Simulation summary

According to r2SCAN+rVV10 with HSE06 band edges, a barium-on-rubidium substitution (Ba$_{Rb}$) in Cs$_{2}$RbInP$_{2}$ (space group Ibam, no. 72) (growth conditions giving the lowest defect formation energy) has a ΔH$_{f}$ (E$_{F}$ = E$_{VBM}$ + E$_{g}$/2) of 0.33 eV.

According to HISS, a neutral Pb-on-Br antisite (next to 3 Pb) in a sheet of CaPb2Br6 (27-atom cell) (remark: doubtful) has a conduction band minimum below the vacuum level of 4.5 eV.